Simulation summary

r2SCAN gives Sr2Ag2In in C2/m an optical absorption per unit volume of a small spherical particle in water between 400 and 700 nm of 32 μm²/μm³ and an optical absorption per unit volume of a small spherical particle in water between 700 and 1350 nm of 5.9 μm²/μm³.
r2SCAN gives Y6P5 in C2/m an optical absorption per unit volume of a small spherical particle in water between 400 and 700 nm of 13 μm²/μm³ and an optical absorption per unit volume of a small spherical particle in water between 700 and 1350 nm of 8.1 μm²/μm³.
r2SCAN predicts that NiPtCuGa in Pmmm has an optical absorption per unit volume of a small spherical particle in water between 400 and 700 nm of 15 μm²/μm³ and an optical absorption per unit volume of a small spherical particle in water between 700 and 1350 nm of 3.8 μm²/μm³.
r2SCAN gives VMn2Co5 in I4/mmm an optical absorption per unit volume of a small spherical particle in water between 400 and 700 nm of 9.9 μm²/μm³ and an optical absorption per unit volume of a small spherical particle in water between 700 and 1350 nm of 2.8 μm²/μm³.
r2SCAN gives ZrPd6Au in P4/mmm an optical absorption per unit volume of a small spherical particle in water between 400 and 700 nm of 10 μm²/μm³ and an optical absorption per unit volume of a small spherical particle in water between 700 and 1350 nm of 5.3 μm²/μm³.
r2SCAN predicts that ZrPt4Al3 in R-3m has an optical absorption per unit volume of a small spherical particle in water between 400 and 700 nm of 19 μm²/μm³ and an optical absorption per unit volume of a small spherical particle in water between 700 and 1350 nm of 4.2 μm²/μm³.
r2SCAN predicts that HfNi3 in R-3m has an optical absorption per unit volume of a small spherical particle in water between 400 and 700 nm of 9.0 μm²/μm³ and an optical absorption per unit volume of a small spherical particle in water between 700 and 1350 nm of 2.5 μm²/μm³.
r2SCAN gives Y2Pd3Ga4Al in P-4m2 an optical absorption per unit volume of a small spherical particle in water between 400 and 700 nm of 25 μm²/μm³ and an optical absorption per unit volume of a small spherical particle in water between 700 and 1350 nm of 5.1 μm²/μm³.
r2SCAN predicts that ErPdP in Pnma has an optical absorption per unit volume of a small spherical particle in water between 400 and 700 nm of 9.8 μm²/μm³ and an optical absorption per unit volume of a small spherical particle in water between 700 and 1350 nm of 2.7 μm²/μm³.
r2SCAN predicts that Zr2FeCo in P4/mmm has an optical absorption per unit volume of a small spherical particle in water between 400 and 700 nm of 11 μm²/μm³ and an optical absorption per unit volume of a small spherical particle in water between 700 and 1350 nm of 6.0 μm²/μm³.
r2SCAN gives Ca2Pt5Si3 in Ibam an optical absorption per unit volume of a small spherical particle in water between 400 and 700 nm of 22 μm²/μm³ and an optical absorption per unit volume of a small spherical particle in water between 700 and 1350 nm of 5.7 μm²/μm³.
r2SCAN gives MgMnNi2C in P4/mmm an optical absorption per unit volume of a small spherical particle in water between 400 and 700 nm of 18 μm²/μm³ and an optical absorption per unit volume of a small spherical particle in water between 700 and 1350 nm of 4.5 μm²/μm³.
r2SCAN predicts that La6Ir2Pt in P-31m has an optical absorption per unit volume of a small spherical particle in water between 400 and 700 nm of 21 μm²/μm³ and an optical absorption per unit volume of a small spherical particle in water between 700 and 1350 nm of 6.1 μm²/μm³.
r2SCAN gives La3Ir2Ge7 in Cmmm an optical absorption per unit volume of a small spherical particle in water between 400 and 700 nm of 14 μm²/μm³ and an optical absorption per unit volume of a small spherical particle in water between 700 and 1350 nm of 5.7 μm²/μm³.
r2SCAN gives W3Rh3Pt2 in Pmmm an optical absorption per unit volume of a small spherical particle in water between 400 and 700 nm of 8.4 μm²/μm³ and an optical absorption per unit volume of a small spherical particle in water between 700 and 1350 nm of 2.6 μm²/μm³.
r2SCAN+rVV10 gives NiPtBi4 in P2_1/c an optical absorption per unit volume of a small spherical particle in water between 400 and 700 nm of 11 μm²/μm³ and an optical absorption per unit volume of a small spherical particle in water between 700 and 1350 nm of 2.9 μm²/μm³.
r2SCAN gives LaIrSi in P6_3/mmc an optical absorption per unit volume of a small spherical particle in water between 400 and 700 nm of 18 μm²/μm³ and an optical absorption per unit volume of a small spherical particle in water between 700 and 1350 nm of 6.5 μm²/μm³.
r2SCAN predicts that AgTa2O6 in P4/mmm has an optical absorption per unit volume of a small spherical particle in water between 400 and 700 nm of 2.9 μm²/μm³ and an optical absorption per unit volume of a small spherical particle in water between 700 and 1350 nm of 6.4 μm²/μm³.
r2SCAN gives Fe6CoIr in Cmmm an optical absorption per unit volume of a small spherical particle in water between 400 and 700 nm of 14 μm²/μm³ and an optical absorption per unit volume of a small spherical particle in water between 700 and 1350 nm of 5.0 μm²/μm³.
r2SCAN gives Mn2Ni3Zn in P4/mmm an optical absorption per unit volume of a small spherical particle in water between 400 and 700 nm of 19 μm²/μm³ and an optical absorption per unit volume of a small spherical particle in water between 700 and 1350 nm of 7.2 μm²/μm³.
r2SCAN gives BaIrPdGa2 in P4/nmm an optical absorption per unit volume of a small spherical particle in water between 400 and 700 nm of 20 μm²/μm³ and an optical absorption per unit volume of a small spherical particle in water between 700 and 1350 nm of 6.0 μm²/μm³.
r2SCAN gives SrPd2Al3 in P6/mmm an optical absorption per unit volume of a small spherical particle in water between 400 and 700 nm of 27 μm²/μm³ and an optical absorption per unit volume of a small spherical particle in water between 700 and 1350 nm of 4.3 μm²/μm³.
r2SCAN predicts that Cu2Au4Ga in I4/mmm has an optical absorption per unit volume of a small spherical particle in water between 400 and 700 nm of 25 μm²/μm³ and an optical absorption per unit volume of a small spherical particle in water between 700 and 1350 nm of 2.9 μm²/μm³.
r2SCAN predicts that CrCuAu6 in P4/mmm has an optical absorption per unit volume of a small spherical particle in water between 400 and 700 nm of 24 μm²/μm³ and an optical absorption per unit volume of a small spherical particle in water between 700 and 1350 nm of 3.1 μm²/μm³.